Simulation summary

| crystal | space group | method | result |
|---|---|---|---|
| rhombohedral Sc4Pt3 | R-3 | DFT-r2SCAN | unscreened intraband plasma energy 2.40 eV; smallest eigenvalue of the unscreened plasma frequency tensor 2.34 eV; energy of the lowest plasmon mode 11.72 eV; negative of the ratio of the real to the imaginary part of the permittivity at 633 nm 0.42; fraction of incident sunlight absorbed by an opaque specimen 42 %; luminous transmittance of a 10 nm thick film 39 % |
| cubic Hf3Au | Pm-3n | DFT-r2SCAN | unscreened intraband plasma energy 3.85 eV; energy of the lowest plasmon mode 15.90 eV; negative of the ratio of the real to the imaginary part of the permittivity at 633 nm 0.26; fraction of incident sunlight absorbed by an opaque specimen 36 %; luminous transmittance of a 10 nm thick film 16 %; average interband ε₂ between 800 and 2500 nm 40 |
| cubic NbRhSb | F-43m | DFT-r2SCAN | unscreened intraband plasma energy 2.70 eV; energy of the lowest plasmon mode 15.14 eV; fraction of incident sunlight absorbed by an opaque specimen 56 %; luminous transmittance of a 10 nm thick film 25 %; average interband ε₂ between 800 and 2500 nm 13 |
| trigonal K6HgO2 | P-31m | r2SCAN+rVV10 | unscreened intraband plasma energy 1.29 eV; smallest eigenvalue of the unscreened plasma frequency tensor 1.17 eV; energy of the lowest plasmon mode 1.54 eV; transparency window width above the plasmon energy 0.00 eV; fraction of incident sunlight absorbed by an opaque specimen 68 %; luminous transmittance of a 10 nm thick film 83 % |
| Nb2Ru5CuB2 | P4/mbm | DFT-r2SCAN | unscreened intraband plasma energy 3.43 eV; smallest eigenvalue of the unscreened plasma frequency tensor 2.67 eV; energy of the lowest plasmon mode 23.89 eV; fraction of incident sunlight absorbed by an opaque specimen 42 %; luminous transmittance of a 10 nm thick film 13 %; bandwidth of hyperbolic dispersion 0.00 eV |
| cubic In7Te | Fm-3m | DFT-r2SCAN | unscreened intraband plasma energy 5.66 eV; energy of the lowest plasmon mode 11.51 eV; negative of the ratio of the real to the imaginary part of the permittivity at 633 nm 0.72; fraction of incident sunlight absorbed by an opaque specimen 22 %; luminous transmittance of a 10 nm thick film 13 %; average interband ε₂ between 800 and 2500 nm 77 |
| Ti4Ga3 | P63/m | DFT-r2SCAN | unscreened intraband plasma energy 1.82 eV; smallest eigenvalue of the unscreened plasma frequency tensor 1.58 eV; energy of the lowest plasmon mode 16.57 eV; fraction of incident sunlight absorbed by an opaque specimen 44 %; luminous transmittance of a 10 nm thick film 20 %; bandwidth of hyperbolic dispersion 0.00 eV |
| Hf3Rh4Cu | Pmmm | DFT-r2SCAN | unscreened intraband plasma energy 4.24 eV; smallest eigenvalue of the unscreened plasma frequency tensor 3.41 eV; energy of the lowest plasmon mode 12.53 eV; fraction of incident sunlight absorbed by an opaque specimen 47 %; luminous transmittance of a 10 nm thick film 21 %; bandwidth of hyperbolic dispersion 0.00 eV |
| monoclinic TiIrIn | C2/m | DFT-r2SCAN | unscreened intraband plasma energy 4.43 eV; smallest eigenvalue of the unscreened plasma frequency tensor 3.88 eV; energy of the lowest plasmon mode 13.84 eV; fraction of incident sunlight absorbed by an opaque specimen 44 %; luminous transmittance of a 10 nm thick film 25 %; bandwidth of hyperbolic dispersion 0.00 eV |
| orthorhombic SrPd5Sn2 | Immm | DFT-r2SCAN | unscreened intraband plasma energy 4.02 eV; smallest eigenvalue of the unscreened plasma frequency tensor 3.17 eV; energy of the lowest plasmon mode 11.15 eV; negative of the ratio of the real to the imaginary part of the permittivity at 633 nm 0.41; fraction of incident sunlight absorbed by an opaque specimen 37 %; luminous transmittance of a 10 nm thick film 29 % |
| tetragonal Sc5SnS4 | I4/m | DFT-r2SCAN | unscreened intraband plasma energy 4.21 eV; smallest eigenvalue of the unscreened plasma frequency tensor 4.03 eV; energy of the lowest plasmon mode 18.37 eV; fraction of incident sunlight absorbed by an opaque specimen 51 %; luminous transmittance of a 10 nm thick film 39 %; bandwidth of hyperbolic dispersion 0.00 eV |
| Ag4AuO4 | I4/m | DFT-r2SCAN | unscreened intraband plasma energy 2.42 eV; smallest eigenvalue of the unscreened plasma frequency tensor 1.43 eV; energy of the lowest plasmon mode 1.27 eV; transparency window width above the plasmon energy 0.22 eV; fraction of incident sunlight absorbed by an opaque specimen 69 %; luminous transmittance of a 10 nm thick film 58 % |
| Ti3CNS | P-3m1 | DFT-r2SCAN | unscreened intraband plasma energy 2.87 eV; smallest eigenvalue of the unscreened plasma frequency tensor 2.73 eV; energy of the lowest plasmon mode 20.16 eV; negative of the ratio of the real to the imaginary part of the permittivity at 633 nm 0.64; fraction of incident sunlight absorbed by an opaque specimen 40 %; luminous transmittance of a 10 nm thick film 39 % |
| RhCu | P4/nmm | DFT-r2SCAN | unscreened intraband plasma energy 5.06 eV; smallest eigenvalue of the unscreened plasma frequency tensor 4.61 eV; negative of the ratio of the real to the imaginary part of the permittivity at 633 nm 0.57; fraction of incident sunlight absorbed by an opaque specimen 26 %; luminous transmittance of a 10 nm thick film 14 %; bandwidth of hyperbolic dispersion 0.00 eV |
| LaMgZn | Pmma | DFT-r2SCAN | unscreened intraband plasma energy 4.10 eV; smallest eigenvalue of the unscreened plasma frequency tensor 3.19 eV; energy of the lowest plasmon mode 11.51 eV; negative of the ratio of the real to the imaginary part of the permittivity at 633 nm 0.78; fraction of incident sunlight absorbed by an opaque specimen 33 %; luminous transmittance of a 10 nm thick film 27 % |
| Y2Pt3ZnAl4 | P-4m2 | DFT-r2SCAN | unscreened intraband plasma energy 4.88 eV; smallest eigenvalue of the unscreened plasma frequency tensor 3.06 eV; energy of the lowest plasmon mode 15.06 eV; negative of the ratio of the real to the imaginary part of the permittivity at 633 nm 0.93; fraction of incident sunlight absorbed by an opaque specimen 34 %; luminous transmittance of a 10 nm thick film 38 % |
| tetragonal Ba2Mg4In3Al | P-4m2 | DFT-r2SCAN | unscreened intraband plasma energy 4.46 eV; smallest eigenvalue of the unscreened plasma frequency tensor 3.88 eV; energy of the lowest plasmon mode 10.20 eV; negative of the ratio of the real to the imaginary part of the permittivity at 633 nm 0.10; fraction of incident sunlight absorbed by an opaque specimen 40 %; luminous transmittance of a 10 nm thick film 30 % |
| tetragonal SrNiBi2 | P4/nmm | r2SCAN+rVV10 | unscreened intraband plasma energy 5.15 eV; smallest eigenvalue of the unscreened plasma frequency tensor 1.48 eV; energy of the lowest plasmon mode 13.41 eV; negative of the ratio of the real to the imaginary part of the permittivity at 633 nm 0.79; fraction of incident sunlight absorbed by an opaque specimen 39 %; luminous transmittance of a 10 nm thick film 53 % |
| monoclinic Pt2InBi2 | P21/m | DFT-r2SCAN | unscreened intraband plasma energy 4.01 eV; smallest eigenvalue of the unscreened plasma frequency tensor 3.14 eV; energy of the lowest plasmon mode 10.50 eV; negative of the ratio of the real to the imaginary part of the permittivity at 633 nm 0.30; fraction of incident sunlight absorbed by an opaque specimen 37 %; luminous transmittance of a 10 nm thick film 24 % |
| orthorhombic SrNi5P3 | Cmcm | DFT-r2SCAN | unscreened intraband plasma energy 2.65 eV; smallest eigenvalue of the unscreened plasma frequency tensor 2.17 eV; energy of the lowest plasmon mode 17.58 eV; negative of the ratio of the real to the imaginary part of the permittivity at 633 nm 0.05; fraction of incident sunlight absorbed by an opaque specimen 45 %; luminous transmittance of a 10 nm thick film 29 % |
| tetragonal ZrFe4Zn8 | I4/mmm | DFT-r2SCAN | unscreened intraband plasma energy 2.98 eV; energy of the lowest plasmon mode 14.15 eV; fraction of incident sunlight absorbed by an opaque specimen 43 %; luminous transmittance of a 10 nm thick film 22 %; bandwidth of hyperbolic dispersion 0.00 eV; average interband ε₂ between 800 and 2500 nm 36 |
| orthorhombic Ca6Zn5Al | Cmmm | DFT-r2SCAN | unscreened intraband plasma energy 4.73 eV; smallest eigenvalue of the unscreened plasma frequency tensor 4.48 eV; energy of the lowest plasmon mode 11.60 eV; negative of the ratio of the real to the imaginary part of the permittivity at 633 nm 0.11; fraction of incident sunlight absorbed by an opaque specimen 31 %; luminous transmittance of a 10 nm thick film 34 % |
| orthorhombic Sc3RhInGa2Ge2 | Amm2 | DFT-r2SCAN | unscreened intraband plasma energy 2.70 eV; energy of the lowest plasmon mode 15.13 eV; fraction of incident sunlight absorbed by an opaque specimen 50 %; luminous transmittance of a 10 nm thick film 21 %; bandwidth of hyperbolic dispersion 0.00 eV; average interband ε₂ between 800 and 2500 nm 17 |
| hexagonal TaPt3 | P63/mmc | DFT-r2SCAN | unscreened intraband plasma energy 3.49 eV; smallest eigenvalue of the unscreened plasma frequency tensor 3.38 eV; energy of the lowest plasmon mode 14.01 eV; fraction of incident sunlight absorbed by an opaque specimen 45 %; luminous transmittance of a 10 nm thick film 18 %; bandwidth of hyperbolic dispersion 0.00 eV |